Computed values

Q: What does PET-OMat-S (machine-learned potential) give for SnB2Te4 [I422]?
A: The volume of the unit cell is 383.3 Å³, the number of formula units Z is 2 and the volume per atom is 27.38 Å³.

Q: What does DFT-r2SCAN give for Nb5Se2S2 [C2/m]?
A: The volume of the unit cell is 324.5 Å³ and the number of formula units Z is 2.

Q: What does r²SCAN+SOC give for SrYAu2Zn2 [P-3m1]?
A: The volume of the unit cell is 136.3 Å³ and the number of atoms in the cell is 6.

Q: What does DFT-r2SCAN give for Ag2SnTe3 [Cc]?
A: The volume of the unit cell (Z = 4) is 805.7 Å³.